Calculated properties

Crystal, Symmetry, Theory, Cell volume (8 atoms) [Å³], Volume per atom [Å³]
Ir4Zn2GaAl, P4/mmm, DFT-PBEsol, 107.4, 13.42